Computed values

According to r²SCAN+U, SrNiTeO6 [R3] has a total spin moment of 0.00 μB/formula unit.
According to r²SCAN+rVV10, TlScO2(OH)2 [Pm] has a total spin moment of 0.00 μB/formula unit.
According to DFT-PBE, cadmium selenochromite spinel has a total spin moment of 6.00 μB/formula unit.
According to DFT (LDA), AlO6Sb2Ti [Pmm2] (remark: another spin order may be lower) has a total spin moment of 0.62 μB/formula unit.
At the DFT-r2SCAN level, As2Mn2Na [P4mm] shows a total spin moment of 0.00 μB/formula unit.
At the DFT-r2SCAN level, 1T-rhodium ditelluride [P-3m1] shows a total spin moment of 0.00 μB/formula unit.
According to DFT-PBE, CuHoSi [P6_3/mmc] (remark: 4f moments left out) has a total spin moment of 0.00 μB/formula unit.
At the DFT-r2SCAN level, MgPd12Ti6 [R-3] shows a total spin moment of 0.00 μB/formula unit.